Compound	Space group	System	Method	Result
TiRh	P4/mmm	-	r2SCAN	shear modulus μ 52 GPa
6H-gallium monophosphide	-	temperature: 300, bands: hse06, carriers: holes, doping: 19	perturbation theory (r²SCAN)	electronic contribution to the dielectric constant as entered in AMSET 9.3
ordered ZnGe₀.₅Si₀.₅As₂	I4̄2m	-	r2SCAN	closest Si–As contact distance 2.39 Å; closest Zn–As contact distance 2.42 Å; closest Ge–As contact distance 2.47 Å
Y2ZnO4	C2/m	Zr on Y's site, site 4i at 0.11 0 0.45, in the growth that favours it most	r²SCAN with HSE06 band edges	defect formation energy at mid-gap -0.41 eV